Task: estimate the PET-OMAD-S (machine-learned potential) result for BeBa2N2 (I4/mmm, tetragonal).
Answer: conventional cell volume (10 atoms) 200.5 Å³

Q: What does DFT (PBEsol) give for InCd3Rh2 (Fmmm, orthorhombic)?
A: The conventional cell volume (Z = 4) is 488.7 Å³ and the volume per atom is 20.36 Å³.

Task: estimate the DFT (PBEsol) result for ZrZnN2 (I-42d, tetragonal).
Answer: conventional cell volume (Z = 4) 215.1 Å³ and volume per atom 13.44 Å³

Task: estimate the r²SCANh result for BiLa2H3 (I4/mcm, tetragonal).
Answer: conventional cell volume 462.7 Å³ and number of formula units Z 4

Q: What does DFT (PBEsol) give for Zn2Mg3STe4 (R3m, rhombohedral)?
A: The conventional cell volume (hexagonal axes) is 871.1 Å³, the number of atoms in the cell is 30 and the volume per atom is 29.04 Å³.

Task: estimate the DFT (PBEsol) result for Li4CaSb2 (R-3m, rhombohedral).
Answer: conventional cell volume (hexagonal axes, 21 atoms) 444.6 Å³

Q: What does r2SCAN meta-GGA give for Cu3Ge (Pm-3m)?
A: The conventional cell volume (4 atoms) is 49.67 Å³.

Q: What does r²SCAN+rVV10 give for SiGe (Cm, monoclinic)?
A: The conventional cell volume is 511.2 Å³ and the number of formula units Z is 12.

Task: estimate the DFT (PBEsol) result for Nb2CN (P-6m2, hexagonal).
Answer: conventional cell volume (Z = 1) 43.80 Å³

Q: What does DFT (PBEsol) give for Al5Cu (P4/mmm, tetragonal)?
A: The conventional cell volume (6 atoms) is 91.36 Å³.

Q: What does r2SCAN meta-GGA give for AlSb (Pmmn) (remark: doubtful)?
A: The conventional cell volume is 94.15 Å³, the number of atoms in the cell is 4 and the volume per atom is 23.54 Å³.

Q: What does DFT (PBE) give for Zr3NbSi4 (Pmmm, orthorhombic)?
A: The conventional cell volume is 140.7 Å³, the number of atoms in the cell is 8 and the volume per atom is 17.59 Å³.

Task: estimate the rev-vdW-DF2 result for InGdBa2Se5 (Cmc2_1, orthorhombic).
Answer: conventional cell volume (Z = 4) 1075 Å³

Q: What does r²SCAN+rVV10 give for NaPb2YBr8 (P2/m)?
A: The conventional cell volume is 405.7 Å³ and the number of formula units Z is 1.

Task: estimate the PET-OMAD-S (machine-learned potential) result for AlAuTi (Immm, orthorhombic).
Answer: conventional cell volume 190.6 Å³, number of formula units Z 4 and volume per atom 15.89 Å³

Task: estimate the rVV10 result for C18H12AgS12 (P-1, triclinic).
Answer: conventional cell volume (43 atoms) 553.6 Å³ and volume per atom 12.87 Å³